Simulation summary

compound & space group & functional & remark & magnetic moment [μB/formula unit] \\
\hline
GdCuSTe & R-3m & GGA-PBEsol & another spin order may be lower & 7.0 \\
CuSSeV & Pmm2 & RPBE & another spin order may be lower & 2.0 \\
Li$_{4}$P$_{10}$Sn$_{3}$Zn$_{7}$ & C2 & r2SCAN+rVV10 & - & 0.00 \\
TiNb4Sn & Cmmm & r²SCAN & - & 0.00 \\
NNiPTh & P4/nmm & r²SCAN & - & 0.00 \\
FO$_{7}$Sb$_{3}$ & Cmmm & r²SCAN & - & 0.00 \\
BeGeN$_{2}$ & Pmc2$_{1}$ & r²SCAN & - & 0.00 \\
KV2Te2 & I4/mmm & r2SCAN+rVV10 & - & 0.00 \\
CGaMnMo & P$\bar{3}$m1 & LDA & another spin order may be lower & 2.11 \\
IrMn$_{2}$O$_{4}$ & P2/m & LDA & another spin order may be lower & 8.90 \\
Cu$_{12}$MnSe$_{24}$Si$_{6}$Sr$_{5}$ & C2 & r2SCANh & the magnetic order is undecided & 5.00 \\
Co$_{2}$Nb$_{2}$Sn & P4/mbm & r²SCAN & - & 0.00 \\
MgO$_{9}$Zr$_{4}$ & C2/m & r²SCAN & - & 0.00 \\
YbCu3Mn4O12 & Im-3 & r2SCAN+U & - & 11.0 \\
Ca4N2S & Cmcm & r2SCAN+rVV10 & - & 0.00 \\
VWSi2 & Cmme & r²SCAN & - & 0.00 \\